First-principles data

formula & symmetry & case & theory & remark & result & experimental value \\
\hline
SiO$_{2}$ (silica) & Cc & - & PBEsol & - & density 2.17 g/cm³; energy above competing phases -318 meV/atom & density 2.26 g/cm³ (low tridymite (monoclinic)) \\
Br3 Cs1 Li2 & Immm & - & r²SCAN+rVV10 & - & gap slope with pressure 158 meV/GPa; calculated gap slope with log volume -3.29 eV; calculated least direct gap slope with log volume -3.29 eV; hydrostatic bulk modulus 20.8 GPa & - \\
CuAl(001)/RbLaO$_{2}$(0001) junction & - & - & r²SCAN+rVV10 & this method failed a lab check: work of separation & work of separation 0.363 J/m² & - \\
Rb2PtSe2 & Immm & +2.4% biaxial strain in the (100) plane & PET-OMat-S (machine-learned potential) & - & lowest optical phonon at the zone centre (negative if imaginary) 40.19 cm⁻¹ & - \\
ordered Sc$_{0.5}$In$_{0.25}$Al$_{0.25}$N & P4mm & - & PET-OMat-S (machine-learned potential) & without LO-TO splitting & highest zone-center phonon frequency 725 cm-1 & - \\
Ir1 Mo1 O6 Ru1 & P3m1 & ε$_{biax}$ = -3.6% in the (0001) plane, all other strains zero & HSE06 & - & density of states within about 0.2 eV of the Fermi level 0.184 states/eV per atom; spin polarisation near the Fermi level 2.82 %; largest spin moment on one atom 1.738 μB & - \\
Y4BiSe3 & Pm-3m & - & r²SCAN+rVV10 & - & formation energy -1.76 eV/atom & - \\
CoPt3 & Pm-3m & at 300 K & r2SCAN & metallic, and in good metals electrons carry most of the heat; the lattice part leaves out scattering by electrons, so may be too high & electronic thermal conductivity by Wiedemann Franz at 300 K (PBEsol) 95 W/(m K); lattice thermal conductivity 5.7 W/(m K); isotopically pure lattice thermal conductivity 5.8 W/(m K); lattice thermal conductivity in 100 nm grains 4.1 W/(m K); lattice thermal diffusivity 2.1 mm²/s; isochoric heat capacity 2.75 MJ/(m³ K); heat capacity weighted anharmonic linewidth percent of frequency 1.7 & - \\
ordered GeS$_{0.4}$Se$_{0.4}$Te$_{0.2}$ & R3m & - & PBEsol & - & lowest optical phonon at the zone centre (negative if imaginary) 42.86 cm⁻¹; mean lattice thermal conductivity at 300 K 1.262 W/(m K); lattice thermal conductivity across the c axis at 300 K 1.407 W/(m K); mean lattice thermal conductivity at 300 K with a single isotope of each element 1.268 W/(m K) & - \\
Sc2MgPt & P4/mmm & - & r2SCAN & metallic, and in good metals electrons carry most of the heat & bulk over shear modulus 1.93; longitudinal sound speed 4.51 km/s; transverse sound speed 2.49 km/s; mean sound speed 2.78 km/s; Debye temperature 304 K; minimum lattice thermal conductivity 0.71 W/(m K) & - \\
Ga1 Nb2 Rh5 & Pbam & - & r2SCAN & - & quadrupole coupling size (Ga) 15.9 MHz; highest NQR line (Ga) 8.15 MHz & - \\
As1 Ba1 N1 Sr2 & P4/mmm & free carriers (electrons) & HSE06+SOC & - & Seebeck coefficient at 900 K (doping 1e+18 per cm³) -210 μV/K; Seebeck coefficient at 900 K (doping 1e+19 per cm³) -302 μV/K; Seebeck coefficient at 900 K (doping 1e+20 per cm³) -155 μV/K & - \\
La2MgTiO6 & P21/c & - & LDA & - & formation energy -3.63 eV/atom & - \\
Pd7S4 & P21212 & - & r2SCAN & - & states at the Fermi level 0.42 per eV per atom & - \\
Ag2 F7 Hg2 K1 & Imm2 & - & r2SCAN & - & calculated least direct gap 0.80 eV; calculated band gap with spin-orbit coupling 0.65 eV & - \\
ordered HgSe$_{0.25}$S$_{0.75}$ & Pmn2$_{1}$ & - & r²SCAN+SOC & The undoped crystal's own electrons and holes change the coefficient by 10 μV/K or more up to 10¹⁹ per cm³ at 300 K, up to 10²⁰ at 600 K and up to 10²⁰ at 900 K, and the second set's often at heavier doping and lower temperature too. Those values, of which some even have their sign reversed, hang on the overlap, and on giving electrons and holes the same relaxation time. r2SCAN can close a real gap & undoped Seebeck coefficient (300 K) -58 μV/K; undoped Seebeck coefficient (600 K) -59 μV/K; undoped Seebeck coefficient (900 K) -58 μV/K & - \\